Within WC, GaAl3N4 (P3m1) is found to have a unit-cell volume of 86.41 Å³ and a number of formula units Z of 1.
ZrFe4Ge2 (P42/mnm) was studied in PBEsol, where its unit-cell volume (Z = 2) equals 181.1 Å³.
Mo3TeSSe4 (Cm) was studied in rev-vdW-DF2, where its unit-cell volume (Z = 2) equals 378.6 Å³.
Within r2SCAN, RhTiAs (F-43m) is found to have a unit-cell volume of 201.2 Å³, a number of formula units Z of 4 and a volume per atom of 16.77 Å³.
Within PET-OMat-S (machine-learned potential), Co3Ti3Ge2Si (P-62m) is found to have a unit-cell volume of 121.2 Å³ and a number of atoms in the cell of 9.
TlIBr5 (P-1) was studied in r²SCAN+rVV10, where its unit-cell volume equals 544.7 Å³, its number of formula units Z equals 2 and its volume per atom equals 38.91 Å³.
Ga3As2N (Cmc21) was studied in PET-MAD-S 1.6 (machine-learned potential), where its unit-cell volume (Z = 4) equals 435.7 Å³ and its volume per atom equals 18.15 Å³.
Hf3Nb2N5 (R-3m) was studied in PBEsol, where its unit-cell volume (hexagonal axes, 30 atoms) equals 329.4 Å³.
Within EAM (force field), MoW2Ta (P4mm) is found to have a unit-cell volume (4 atoms) of 65.07 Å³.
Within PBEsol, B20 NiSi is found to have a unit-cell volume (Z = 4) of 89.24 Å³.
Al2Cd2Hf8N5 (P-3m1) was studied in r2SCAN, where its unit-cell volume equals 265.0 Å³ and its number of atoms in the cell equals 17.
Within r2SCAN, Pt7Rh16Y (Cm) is found to have a unit-cell volume of 699.8 Å³ and a number of formula units Z of 2.
Within SevenNet-l3i5+D3(BJ) (machine-learned potential), TiO2 (P42/nmc) is found to have a unit-cell volume (6 atoms) of 59.10 Å³.
Within PET-MAD-S 1.6 (machine-learned potential), Mg2GeO4 (Fd-3m) is found to have a unit-cell volume (56 atoms) of 561.1 Å³.
Ga8FeSc2 (P4/mmm) was studied in r2SCAN, where its unit-cell volume (Z = 1) equals 180.6 Å³.
Within rev-vdW-DF2, ordered Sn0.75Ge0.25O (P1) is found to have a unit-cell volume (8 atoms) of 149.2 Å³.
SnGe3 (P63mc) was studied in PET-OMat-S (machine-learned potential), where its unit-cell volume equals 216.5 Å³, its number of formula units Z equals 2 and its volume per atom equals 27.07 Å³.
Within SevenNet-l3i5 (machine-learned potential), CuMgCa (P-62m) is found to have a unit-cell volume (Z = 3) of 207.3 Å³.
Ag2PbHfO4 (P-3m1) was studied in PBEsol, where its unit-cell volume (8 atoms) equals 127.9 Å³.
Within GFN1-xTB (tight binding), In3P2As (Imm2) is found to have a unit-cell volume of 324.2 Å³ and a number of atoms in the cell of 12.
Al8Fe4Lu (I4/mmm) was studied in PBE, where its unit-cell volume equals 374.7 Å³, its number of formula units Z equals 2 and its volume per atom equals 14.41 Å³.
Within r2SCAN, CeYSb2 (R-3m) is found to have a unit-cell volume (hexagonal axes, Z = 3) of 383.9 Å³ and a volume per atom of 31.99 Å³.
C10H16ClCuN4S2 (C2/c) was studied in r²SCAN+rVV10, where its unit-cell volume equals 1432 Å³ and its number of formula units Z equals 4.
Within r2SCAN, Ni3Al4 (Cmmm) is found to have a unit-cell volume of 181.3 Å³ and a number of atoms in the cell of 14.